Computed values

Pt2Au3 [I4/mmm]
functional: r²SCAN
unit cell volume: 165.5 Å³
number of formula units Z: 2

Cu6GaSb [Pmm2]
functional: r²SCAN
unit-cell volume: 106.5 Å³
number of atoms in the cell: 8
volume per atom: 13.31 Å³